formula & space group & theory & highest phonon frequency [cm-1] & mean phonon frequency [cm-1] & Debye temperature of the mean phonon frequency [K] & widest phonon gap [cm-1] & zero point energy [meV/atom] & isochoric specific heat at 298 K [J/(g K)] \\
\hline
chromium tin vanadium oxide CrSnVO$_{6}$ & P4$_{2}$nm & r²SCAN+U & 789 & 394 & 756 & 18 & 73.3 & 0.518 \\